Calculated properties

| Formula | Symmetry | Case | Functional | Remark | Magnetization M [μB/atom] |
|---|---|---|---|---|---|
| Tl | P63/mmc | - | r2SCAN | - | 0.0 |
| Ga4Ru3Mn | P4/mmm | - | PBEsol | - | 0.3 |
| AuPd3Ni2 | Pmma | - | r2SCAN | the magnetic order is undecided | 0.0 |
| Ni2Mn | C2/m | - | PBEsol | - | 1.4 |
| IrEuKH6 | F-43m | - | r2SCAN | - | 0.8 |
| PtFe2 | C2/m | at 9 GPa | r2SCAN | - | 2.0 |
| TaMn5 | P-62m | - | WC | - | 2.6 |
| Tm63Ba | Fm-3m | - | PBEsol | 4f moments left out | 0.0 |
| KCu2(SO4)2(OH)·H2O | Cm | - | r2SCAN | - | 0.0 |
| Mn2Fe3TiP6O24 | P1 | - | r²SCAN+U | - | 0.4 |
| CoSb3 skutterudite | - | - | r2SCAN | - | 0.0 |
| In2BaGe2As2 | Cmcm | - | r²SCAN+rVV10 | - | 0.0 |
| zincochromite (Cr2ZnO4) | - | - | r²SCAN+U | - | 0.0 |
| Al2MnGe | Cmcm | +3% biaxial strain in the (010) plane, other dimensions held | PBEsol | - | 0.1 |
| KNdAg6Sc3NbO12 | P312 | - | r2SCAN | 4f moments left out | 0.0 |
| MnBaSb2O8 | C2/m | spins up-up-down | r2SCAN | - | 0.1 |